We ran HSE06 + spin-orbit coupling on barium palladium telluride (BaPdTe) (I4₁md) and found that its undoped Seebeck coefficient (c, 600 K) is 844 μV/K and its undoped Seebeck coefficient (c, 900 K) is 523 μV/K.